Calculated properties

According to r²SCAN, BaRbSb [F4̄3m] (remark: doubtful) has a harmonic mean of the directional hole effective masses of 1.145 m0. At the PBEsol level, Se₄SrY₂ [P2/m] shows a harmonic mean of the directional hole effective masses of 0.460 m0, a Voigt–Reuss–Hill shear modulus of 27.49 GPa, an E_Hill of 68.03 GPa, a Poisson's ratio (Voigt–Reuss–Hill average) of 0.237 and an aggregate compressional wave velocity VP of 4.114 km s⁻¹. According to PBEsol+D3(BJ), C₃₂H₂₂CuN₈O₄S₄ [P1] (remark: doubtful: the gap is so narrow that the bands may be inverted) has a harmonic mean of the directional hole effective masses of 3.334 m0. At the r2SCAN+rVV10 level, FrKI2 [R-3m] shows a harmonic mean of the directional hole effective masses of 1.212 m0.